Calculated properties

Calculations on tetragonal LiTl2SbSe4 (space group I-4) with r²SCAN+rVV10 yield an electron mass (in the ab plane) of 0.98 m_e and an electron mass (along c) of 0.51 m_e. With DFT-HSE06, we obtain for NaAlSi2O6 jadeite a calculated band gap of 7.43 eV. Calculations on Cs2Bi2SnS6 (space group C2/m) with r²SCAN shifted to the HSE06 gap + SOC yield a refractive index at long wavelengths of 2.67, an electronic permittivity of 7.11, a refractive index at 589 nm of 3.19, a birefringence at long wavelengths of 0.285, a birefringence at 589 nm of 0.613 and an onset of direct absorption at 1 per μm of 2.12 eV. Calculations on In0.4375Ga0.5625As/In0.4375Al0.5625As on In0.25Al0.75As(001) with HSE06 + SOC yield an electron barrier from the first layer into the second of 0.573 eV, a hole barrier from the first layer into the second of 0.310 eV, a calculated first layer's gap of 0.743 eV and a calculated second layer's gap of 1.63 eV. Calculations on a substitutional fluorine impurity at the sulfur site (F_S) in 2H-MoS2 with r²SCAN+rVV10 with HSE06 band edges yield a transition level above valence band (+1/0) of 0.73 eV, a transition level below conduction band (+1/0) of 0.74 eV, a transition level above valence band (0/-1) of 1.36 eV and a transition level below conduction band (0/-1) of 0.11 eV. With HSE06+D3, we obtain for rhombohedral SiNH6F (space group R3m) (pressure: 0.5 GPa) a volume of 9.9 Å³/atom. With DFT-r2SCAN, we obtain for orthorhombic HfSn2SiO8 (space group Immm) a volume of 11.1 Å³/atom. With DFT-r2SCAN, we obtain for trigonal Mg6Ag10Zn (space group P-31m) an interband ε2 (0.5 eV) of 114, an interband ε2 (0.75 eV) of 40, an interband ε2 (1 eV) of 19, an interband ε2 (1.25 eV) of 11, an interband ε2 (1.5 eV) of 7.6 and an interband ε2 (2 eV) of 8.8. Calculations on monoclinic SrSnHgO2Br2 (space group Cm) (at the lattice parameters of SrSnHgO2Cl2) with DFT-PBEsol yield a lowest optical phonon at the zone centre (negative if imaginary) of 56.37 cm⁻¹, a mean electronic relative permittivity of 5.640 and a long-wavelength refractive index (mean over directions) of 2.375. With DFT-r2SCAN, we obtain for tetragonal CeBiPuO2 (space group I4mm) a calculated band gap of 0.00 eV. Calculations on a substitutional aluminum impurity at the titanium site (Al_Ti) in anatase (TiO2) with DFT-HSE06 (remark: the host may rearrange around Al_Ti(+1)) yield a net spin moment (charge +1) of 2 μB. Calculations on Ti2Cu3Ag3 (space group Pmm2) (+1.2% biaxial strain in the (001) plane) with DFT-PBEsol yield a density of states within about 0.2 eV of the Fermi level of 0.700 states/eV per atom, an energy relative to the unstrained cell of 2.416 meV/atom and a mean in-plane stress, positive in tension of 2.656 GPa. Calculations on an antimony monovacancy (V_Sb) in monoclinic IrSbP (space group P21/c) with r²SCAN with HSE06 band edges yield an emission width at 300 K (hole capture at charge -1) of 0.20 eV. Calculations on orthorhombic ZrSnO4 (space group Cmmm) with AMSET without the carriers' screening of phonons (r²SCAN's bands fitted to HSE06's, with spin-orbit coupling) yield a mobility of electrons at 900 K by AMSET of 11 cm²/(V s), a peak power factor with electrons at 900 K by AMSET of 2.4 μW/(cm K²), a Seebeck coefficient with 10¹⁹ electrons per cm³ at 900 K by AMSET of -293 μV/K, a peak figure of merit with electrons at 900 K for an assumed lattice of 0.18, a mobility of electrons at 900 K by AMSET along the second-best axis of 12 cm²/(V s) and a rate at which polar phonons scatter electrons in the pure crystal at 900 K of 369.6 per ps. With r²SCAN+rVV10 shifted to the HSE06 gap, we obtain for triclinic C14H12CoN2O10 (space group P-1) a refractive index at long wavelengths of 1.76, an electronic permittivity of 3.09, a refractive index at 589 nm of 1.81, a birefringence at long wavelengths of 0.439, a birefringence at 589 nm of 0.499 and a Abbe number of 15. With mBEEF, we obtain for Si substituting for P in In3GaPSb3 (space group R3m) (1 in 4) (remark: doubtful: it includes the strain energy of another functional's geometry) a substitution energy of 1.17 eV. With r²SCAN+rVV10, we obtain for monoclinic Y6AgTe5 (space group C2/m) an interband ε2 (3 eV) of 5.1 and an interband ε2 (5 eV) of 8.5. Calculations on monoclinic SrNi2(PO4)2·2H2O (space group C2/m) with r²SCAN+U yield a formation energy of -2.02 eV/atom. Calculations on cubic LaCoO3 (space group Pm-3m) with PBEsol+SOC (remark: doubtful) yield a net magnetic moment of 0.32 μB/atom. When LaCoO3 (phase not stated) is measured, the saturation moment per atom is 0.12 μB (10 K, tensile-strained epitaxial film on LSAT(110), magnetization curve). Calculations on Fe2Pd8Pt (space group C2/m) with MS1 yield a net magnetic moment of 0.88 μB/atom. Calculations on monoclinic TaPtGe (space group P21/m) with DFT-PBEsol yield a formation energy of -0.41 eV/atom. With r²SCAN+rVV10, we obtain for a-Ge–As–Se (36 at.% Ge, 20 at.% As and 44 at.% Se) (remark: a learned potential made the glass) a density of 4.629 g/cm³, a Young's modulus of 28.096 GPa, a mean coordination of 2.927, a mean bond length of 2.442 Å and a formation energy of -0.091 eV/atom. With DFT-r2SCAN, we obtain for Ni2PdGa2 (space group P4/mbm) a resistivity times mean free path along worst axis of 13.6 ×10⁻¹⁶ Ω m². Calculations on a film, in (001) orientation, of WMoIrAg (~10 Å thick, indexed on the ordered crystal's axes, outermost Mo replaced by Ta) with DFT-PBEsol yield a calculated band gap of 0.00 eV.